Computed values

* orthorhombic GdPt [Pnma, no. 62]: PBE+D3 Gd spin magnetic moment m_s 6.95 μ_B